Computed values

r²SCAN+rVV10 gives C14H10Cl2N4 (C2/c, No. 15) an electron mass (at 3° from the normal to the ab plane) of 2.9 m_e, an electron mass (at 3° from a) of 4.1 m_e and an electron mass (along b) of 46 m_e.

r²SCAN+rVV10 predicts that C14H15NO5S (Cc, No. 9) has an electron mass (at 2° from the normal to the bc plane) of 9.0 m_e and an electron mass (at 2° from c) of 33 m_e.

r2SCAN predicts that CaSb3F15 (P212121) has an electron mass (along b) of 1.6 m_e, an electron mass (along a) of 3.0 m_e and an electron mass (along c) of 7.8 m_e.

r²SCAN+rVV10 predicts that SrTcCl6 (strontium technetium chloride) (R-3, No. 148) has an electron mass (in the ab plane) of 6.5 m_e and an electron mass (along c) of 5.3 m_e.

r²SCAN+rVV10 predicts that CsLuSe2 (cesium lutetium selenide) (P63/mmc, No. 194) has an electron mass (in the ab plane) of 0.42 m_e and an electron mass (along c) of 0.52 m_e.

r2SCAN gives KNaLaNbO5 (P4/nmm) an electron mass (in the ab plane) of 0.87 m_e and an electron mass (along c) of 1.3 m_e.

r²SCAN+U predicts that Ba3CrTi2O9 (barium chromium titanium oxide) (C2/m, No. 12) has an electron mass (along b) of 0.56 m_e and an electron mass (at 20° from [101]) of 0.73 m_e.

r²SCAN+rVV10 predicts that Cs2KTl3Cl6 (cesium potassium thallium chloride) (C2/m, No. 12) has an electron mass (along b) of 0.54 m_e, an electron mass (at 8° from c) of 0.93 m_e and an electron mass (at 8° from the normal to the bc plane) of 6.4 m_e.